Calculated properties

Within r2SCAN+U, Tc2CoKO8 (space group P-3, #147) is found to have a site-projected magnetic moment of Co of 2.49 Bohr magnetons and a site-projected magnetic moment of Tc of -0.17 Bohr magnetons.